Within SCAN, fcc Ir (space group Fm-3m, No. 225) is found to have a conventional cell volume of 54.35 Å³ and a number of atoms in the cell of 4.